First-principles data

| crystal | symmetry | method | result |
|---|---|---|---|
| Ba2AlBiO6 | Fm-3m | HSE06 hybrid DFT | volume of the conventional unit cell (40 atoms) 531.4 Å³ |
| Cd2BiPO6 | Cmc21 | MACE-MPA-0 (machine-learned potential) | unit cell volume (Z = 4) 560.5 Å³ |
| CaAgGe | P63/mmc | MACE-MPA-0 (machine-learned potential) | cell volume (6 atoms) 134.8 Å³ |
| Hf2TiNbN4 | P3m1 | DFT (PBEsol) | conventional cell volume (8 atoms) 85.30 Å³ |
| Ruddlesden-Popper Sr2TiO4 | I4/mmm | DFT (PBE) | unit cell volume 194.6 Å³; number of formula units Z 2; volume per atom 13.90 Å³ |
| SiC | P-6m2 | GFN1-xTB (tight binding) | cell volume V (Z = 2) 63.89 Å³ |
| BaSrMg4Ag6 | P6/mmm | DFT (PBEsol) | unit-cell volume 271.2 Å³; number of formula units Z 1; volume per atom 22.60 Å³ |
| rutile HfO2 | - | r2SCAN meta-GGA | volume of the conventional unit cell 74.39 Å³; number of atoms in the cell 6 |